Computed values

We ran r²SCAN on Al₉Cu₃Ca₂ (C2/c, #15) and found that its PDOS(E_F) of calcium 3d orbitals per eV per atom of Ca is 0.44, its PDOS(E_F) of copper 3d orbitals per eV per atom of Cu is 0.14 and its PDOS(E_F) of aluminum 3p orbitals per eV per atom of Al is 0.27. When Ru₄MnSc₃ (P4/mmm, #123) is calculated with r²SCAN, the PDOS(E_F) of scandium 3d orbitals per eV per atom of Sc is 0.34, the PDOS(E_F) of manganese 3d orbitals per eV per atom of Mn is 0.36 and the PDOS(E_F) of ruthenium 4d orbitals per eV per atom of Ru is 0.58. We ran r²SCAN on Mo₃Sc₂Ge₄ (Pnma, #62) and found that its PDOS(E_F) of scandium 3d orbitals per eV per atom of Sc is 0.37, its PDOS(E_F) of molybdenum 4d orbitals per eV per atom of Mo is 0.60, its PDOS(E_F) of germanium 4s orbitals per eV per atom of Ge is 0.006 and its PDOS(E_F) of germanium 4p orbitals per eV per atom of Ge is 0.079. When La3RhIn3Si2 (P-62m) is calculated with r²SCAN, the PDOS(E_F) of lanthanum 5d orbitals per eV per atom of La is 0.48, the PDOS(E_F) of lanthanum 4f orbitals per eV per atom of La is 0.047, the PDOS(E_F) of rhodium 4d orbitals per eV per atom of Rh is 0.18, the PDOS(E_F) of indium 5s orbitals per eV per atom of In is 0.008, the PDOS(E_F) of indium 5p orbitals per eV per atom of In is 0.14 and the PDOS(E_F) of silicon 3p orbitals per eV per atom of Si is 0.070. When Ir₂Sc₃Si₄ (C2/m, #12) is calculated with r²SCAN, the PDOS(E_F) of scandium 3d orbitals per eV per atom of Sc is 0.72, the PDOS(E_F) of iridium 5d orbitals per eV per atom of Ir is 0.42 and the PDOS(E_F) of silicon 3p orbitals per eV per atom of Si is 0.19. When CoTa₂Ti₂ (I4/mmm, #139) is calculated with r²SCAN, the PDOS(E_F) of titanium 3d orbitals per eV per atom of Ti is 0.91, the PDOS(E_F) of tantalum 5d orbitals per eV per atom of Ta is 1.16 and the PDOS(E_F) of cobalt 3d orbitals per eV per atom of Co is 0.28. When NiMg₄Sb (Immm, #71) is calculated with r²SCAN, the PDOS(E_F) of nickel 3d orbitals per eV per atom of Ni is 0.42, the PDOS(E_F) of antimony 5s orbitals per eV per atom of Sb is 0.055 and the PDOS(E_F) of antimony 5p orbitals per eV per atom of Sb is 0.19. When ZnCo₂Sc₆ (Immm, #71) is calculated with r²SCAN, the PDOS(E_F) of scandium 3d orbitals per eV per atom of Sc is 1.06, the PDOS(E_F) of cobalt 3d orbitals per eV per atom of Co is 0.61 and the PDOS(E_F) of zinc 3d orbitals per eV per atom of Zn is 0.025. When Pd₃NiTiZrHfAs₄ (Pm, #6) is calculated with r²SCAN, the PDOS(E_F) of hafnium 5d orbitals per eV per atom of Hf is 0.12, the PDOS(E_F) of zirconium 4d orbitals per eV per atom of Zr is 0.12, the PDOS(E_F) of titanium 3d orbitals per eV per atom of Ti is 0.28, the PDOS(E_F) of nickel 3d orbitals per eV per atom of Ni is 0.16, the PDOS(E_F) of palladium 4d orbitals per eV per atom of Pd is 0.056 and the PDOS(E_F) of arsenic 4s orbitals per eV per atom of As is 0.003. When Au₃Mg (P6₃/mmc, #194) is calculated with r²SCAN, the PDOS(E_F) of gold 5d orbitals per eV per atom of Au is 0.073. We ran r²SCAN on Sn₃RhRu₂Mg₃ (P6̄2m, #189) and found that its PDOS(E_F) of ruthenium 4d orbitals per eV per atom of Ru is 0.85, its PDOS(E_F) of rhodium 4d orbitals per eV per atom of Rh is 0.43, its PDOS(E_F) of tin 5s orbitals per eV per atom of Sn is 0.066 and its PDOS(E_F) of tin 5p orbitals per eV per atom of Sn is 0.43. We ran r²SCAN on Sn₃Au₄PdSr₂ (P4̄m2, #115) and found that its PDOS(E_F) of strontium 4d orbitals per eV per atom of Sr is 0.37, its PDOS(E_F) of palladium 4d orbitals per eV per atom of Pd is 0.33, its PDOS(E_F) of gold 5d orbitals per eV per atom of Au is 0.11, its PDOS(E_F) of tin 5s orbitals per eV per atom of Sn is 0.051 and its PDOS(E_F) of tin 5p orbitals per eV per atom of Sn is 0.63.